Calculated properties

| compound | space group | theory | repulsion by spin fluctuations μₛ |
|---|---|---|---|
| cubic Re1 Tc3 | No. 221 | LDA | 0.18 |